Simulation summary

Formula, Space group, Method, Density of states within about 0.4 eV of the Fermi level [states/eV per atom]
Au2 Ba1 Mg5, "Immm, orthorhombic", DFT-r2SCAN, 0.531
Ga2Se2Te, C2/m, DFT-HSE06, 0.304